First-principles data

According to DFT-PBE, MgZnO2 in Cm has a volume of the unit cell (16 atoms) of 196.4 Å³ and a volume per atom of 12.28 Å³.